Computed values

When orthorhombic SrCaSn (100) with a monoclinic TaSe$_{3}$ (001) overlayer is calculated with r²SCAN+rVV10, the shortest distance across the interface is 2.80 Å and the interface dipole barrier is 3.34 eV.